DFT results

1. Pd4Au3Sb (space group I4/mmm): r²SCAN D(EF) with spin-orbit interaction 0.35 per eV per atom